With r²SCAN, we obtain for the strontium magnesium silicide SrMg$_{3}$Si$_{2}$ (C2/m) an enthalpy of formation of -0.29 eV atom⁻¹.
Calculations on Eu3In2P4 (Pnnm) with r²SCAN+rVV10 yield an elastic tensor component C$_{44}$ of 55.9 GPa, an elastic tensor component C$_{55}$ of 42.8 GPa and an elastic tensor component C$_{66}$ of 27.0 GPa.